Calculated properties

monoclinic Ca2La4Co3Ni [Cm] was studied in MACE-MPA-0 (machine-learned potential) (remark: doubtful: it relaxed to a cell whose proportions differ from the given one's by over 8%), where its Hill-averaged shear modulus G_H equals 13.11 GPa, its VRH-averaged elastic modulus E equals 34.47 GPa, its highest phonon frequency at q = 0 for the cell used in the calculation equals 159.6 cm⁻¹, its mixing energy relative to CaLa2Ni2 and CaLa2Co2 in the Cmmm structure equals 5.335 meV atom⁻¹, its ν (Hill average) equals 0.315 and its polycrystalline longitudinal elastic wave velocity v_l equals 2.986 km/s. Within r2SCAN, monoclinic ordered NbIrGe0.5Si0.5 [Pm] is found to have a calculated lowest direct bandgap including spin-orbit interaction of 1.06 eV. Within r2SCAN+rVV10 and r2SCAN, Al4SbAs3 [P-43m] is found to have a mean polar LO phonon energy of 47 meV. Within PBEsol, wurtzite aluminum nitride [P63mc] (-1.5% biaxial strain in the (11-20) plane) is found to have an E_strain of 5.872 meV atom⁻¹ and a mean in-plane normal stress in the tension-positive convention of -5.862 GPa. AgIr5S8 [F-43m] was studied in HSE06, where its calculated electronic band gap equals 0.0 eV. A neutral P interstitial in BaYPt2P2 [P-3m1] (24-atom cell, from the pure elements) was studied in mBEEF (remark: doubtful: it includes the strain energy of another functional's geometry), where its E_f equals 1.8 eV. Within r2SCAN, arsenopyrite-type RuSbS (at 300 K) is found to have a median mean free path of heat-carrying phonons of 150 nm, a median group speed of heat-conducting phonon modes of 3.3 km/s and a median lifetime of heat-carrying phonons of 43 ps. orthorhombic SmIrSb [Pnma] was studied in r2SCAN, where its mean Bader effective charge Q_B of Sm equals 1.58 e, its mean Bader effective charge Q_B of Ir equals -1.48 e and its mean Bader effective charge Q_B of Sb equals -0.10 e. monoclinic Ti4Cu3Ga2 [C2/m] was studied in r2SCAN, where its Ti 3d partial density of states at the Fermi level per eV per Ti atom equals 0.68, its Cu 3d partial density of states at the Fermi level per eV per Cu atom equals 0.097, its Ga 4s partial density of states at the Fermi level per eV per Ga atom equals 0.007 and its Ga 4p partial density of states at the Fermi level per eV per Ga atom equals 0.18. Within r2SCAN, cubic TiNb3N4 [Pm-3m] is found to have a rigidity modulus of 148 GPa and an elastic modulus (E) of 383 GPa. rhombohedral In6Al7 [R-3m] was studied in r2SCAN, where its unscreened free-electron (Drude) plasma energy equals 9.00 eV, its minimum unscreened ħω_p over polarizations equals 8.76 eV, its lowest plasmon energy ħω_pl equals 12.66 eV, its negative of the ratio of the real to the imaginary part of the permittivity at 633 nm equals 3.8, its opaque-surface solar absorptance α_sol equals 7 % and its visible transmittance T_vis at a film thickness of 10 nm equals 11 %. Within r2SCAN+rVV10 with HSE06 band edges, H in an interstitial position in triclinic barium hexafluoroantimonate (BaSb2F12) [P-1] (in the growth that favours it most) is found to have a formation energy with the Fermi level at midgap of -0.21 eV.